We ran DFT-r2SCAN on Ti3V3Pt2 (space group R32, no. 155) and found that its elastic tensor component C11 is 311 GPa, its elastic tensor component C12 is 121 GPa, its elastic tensor component C13 is 124 GPa, its elastic tensor component C33 is 297 GPa, its elastic tensor component C44 is 101 GPa and its elastic tensor component C14 is 8.5 GPa. When Mn3Al4Si2 (space group C2, no. 5) is calculated with DFT-r2SCAN, the elastic tensor component C11 is 248 GPa, the elastic tensor component C12 is -1.0 GPa, the elastic tensor component C13 is 41.9 GPa, the elastic tensor component C22 is 231 GPa, the elastic tensor component C23 is -2.2 GPa and the elastic tensor component C33 is 274 GPa. We ran DFT-r2SCAN on α-magnesium pyrovanadate and found that its elastic tensor component C46 is 0.7 GPa. When La5AlS4 (space group I4/m, no. 87) is calculated with r²SCAN+rVV10, the elastic tensor component C11 is 157 GPa, the elastic tensor component C12 is 40.2 GPa, the elastic tensor component C13 is 22.3 GPa, the elastic tensor component C33 is 173 GPa, the elastic tensor component C44 is 24.5 GPa and the elastic tensor component C66 is 43.1 GPa. We ran DFT-r2SCAN on Nb3Co6Si2 (space group Im-3m, no. 229) and found that its elastic tensor component C11 is 333 GPa, its elastic tensor component C12 is 140 GPa and its elastic tensor component C44 is 162 GPa. When RhSbP (space group P2_1/c, no. 14) is calculated with DFT-r2SCAN, the elastic tensor component C44 is 82.4 GPa, the elastic tensor component C55 is 75.9 GPa, the elastic tensor component C66 is 104 GPa, the elastic tensor component C15 is 15.7 GPa, the elastic tensor component C25 is -18.2 GPa and the elastic tensor component C35 is -28.0 GPa. When Cu3SnSeS3 (space group Cm, no. 8) is calculated with DFT-r2SCAN, the elastic tensor component C44 is 39.5 GPa, the elastic tensor component C55 is 40.0 GPa, the elastic tensor component C66 is 15.7 GPa, the elastic tensor component C15 is 0.1 GPa, the elastic tensor component C25 is 0.4 GPa and the elastic tensor component C35 is 0.2 GPa. When Zr3Ni2PdAl3 (space group P-62m, no. 189) is calculated with DFT-r2SCAN, the elastic tensor component C11 is 231 GPa, the elastic tensor component C12 is 79.3 GPa, the elastic tensor component C13 is 133 GPa, the elastic tensor component C33 is 167 GPa and the elastic tensor component C44 is 95.8 GPa. When Sc2Fe2Al (space group Immm, no. 71) is calculated with DFT-r2SCAN, the elastic tensor component C11 is 157 GPa, the elastic tensor component C12 is 61.9 GPa, the elastic tensor component C13 is 52.4 GPa, the elastic tensor component C22 is 173 GPa, the elastic tensor component C23 is 46.8 GPa and the elastic tensor component C33 is 119 GPa. When strontium hafnium oxide (SrHfO3) (space group Imma, no. 74) is calculated with DFT-r2SCAN, the elastic tensor component C11 is 299 GPa, the elastic tensor component C12 is 71.6 GPa, the elastic tensor component C13 is 120 GPa, the elastic tensor component C22 is 311 GPa, the elastic tensor component C23 is 93.1 GPa and the elastic tensor component C33 is 333 GPa. We ran r²SCAN+U on iron(II) metasilicate (FeSiO3) (space group C2/c, no. 15) and found that its elastic tensor component C46 is 2.5 GPa. When LiCa2CuN2 (space group P4_2/mnm, no. 136) is calculated with DFT-r2SCAN, the elastic tensor component C11 is 144 GPa, the elastic tensor component C12 is 80.9 GPa, the elastic tensor component C13 is 40.3 GPa, the elastic tensor component C33 is 137 GPa, the elastic tensor component C44 is 37.1 GPa and the elastic tensor component C66 is 77.1 GPa. We ran r²SCAN+rVV10 on CdZnSn2As4 (space group I-4, no. 82) and found that its elastic tensor component C16 is 0.2 GPa. We ran r²SCAN+rVV10 on C4H8N2OS (space group P2_1/c, no. 14) and found that its elastic tensor component C11 is 13.4 GPa, its elastic tensor component C12 is 13.9 GPa, its elastic tensor component C13 is 11.1 GPa, its elastic tensor component C22 is 19.3 GPa, its elastic tensor component C23 is 7.6 GPa and its elastic tensor component C33 is 29.6 GPa. When MgVO(AsO4) (space group P2_12_12_1, no. 19) is calculated with DFT-r2SCAN, the elastic tensor component C44 is 53.3 GPa, the elastic tensor component C55 is 42.5 GPa and the elastic tensor component C66 is 34.1 GPa. We ran r²SCAN+rVV10 on C12H4N2S2 (space group P-1, no. 2) and found that its elastic tensor component C45 is -1.7 GPa, its elastic tensor component C46 is 0.1 GPa and its elastic tensor component C56 is 1.0 GPa. When K3RhCl6 (space group P2_1/c, no. 14) is calculated with r²SCAN+rVV10, the elastic tensor component C44 is 13.8 GPa, the elastic tensor component C55 is 11.9 GPa, the elastic tensor component C66 is 11.9 GPa, the elastic tensor component C15 is 0.5 GPa, the elastic tensor component C25 is 0.0 GPa and the elastic tensor component C35 is 0.3 GPa. We ran DFT-r2SCAN on ZrPd5Ga2 (space group I4/mmm, no. 139) and found that its elastic tensor component C11 is 227 GPa, its elastic tensor component C12 is 133 GPa, its elastic tensor component C13 is 163 GPa, its elastic tensor component C33 is 204 GPa, its elastic tensor component C44 is 89.9 GPa and its elastic tensor component C66 is 80.5 GPa. We ran r²SCAN+U on BaMg4Mn6O15 (space group Im-3m, no. 229) and found that its elastic tensor component C11 is 222 GPa, its elastic tensor component C12 is 96.0 GPa and its elastic tensor component C44 is 89.7 GPa. When Sc4RhCu2Ga (space group R-3m) is calculated with DFT-r2SCAN, the elastic tensor component C11 is 169 GPa, the elastic tensor component C12 is 80.6 GPa, the elastic tensor component C13 is 62.1 GPa, the elastic tensor component C33 is 189 GPa, the elastic tensor component C44 is 44.9 GPa and the elastic tensor component C14 is -11.8 GPa. When Sm2O3 (space group C2/m) is calculated with DFT-r2SCAN, the elastic tensor component C11 is 177 GPa, the elastic tensor component C12 is 129 GPa, the elastic tensor component C13 is 79.7 GPa, the elastic tensor component C22 is 256 GPa, the elastic tensor component C23 is 99.9 GPa and the elastic tensor component C33 is 281 GPa. When MnAl3 (space group P42/mnm) is calculated with DFT-r2SCAN, the elastic tensor component C11 is 186 GPa, the elastic tensor component C12 is 31.2 GPa, the elastic tensor component C13 is 71.7 GPa, the elastic tensor component C33 is 116 GPa, the elastic tensor component C44 is 100 GPa and the elastic tensor component C66 is 87.4 GPa. We ran r²SCAN+rVV10 on SrAgCrTe3 (space group P2_1/m, no. 11) and found that its elastic tensor component C44 is 23.5 GPa, its elastic tensor component C55 is 13.3 GPa, its elastic tensor component C66 is 36.6 GPa, its elastic tensor component C15 is -7.6 GPa, its elastic tensor component C25 is -3.8 GPa and its elastic tensor component C35 is 7.8 GPa. We ran DFT-r2SCAN on YAu2Sn (space group Fm-3m, no. 225) and found that its elastic tensor component C11 is 107 GPa, its elastic tensor component C12 is 94.7 GPa and its elastic tensor component C44 is 34.1 GPa.